First-principles data

r2SCAN+rVV10 with HSE06 band edges run on β-KBiS2, point defect Ni_{Bi}, in the growth that favours it most (remark: further charges may be stable) finished: defect formation energy E^f for a mid-gap Fermi level = 1.19 eV
r2SCAN with HSE06 band edges run on Cu2HgSiSe3S (Cm), S vacancy, in the growth that favours it most finished: defect formation energy E^f for a mid-gap Fermi level = 1.20 eV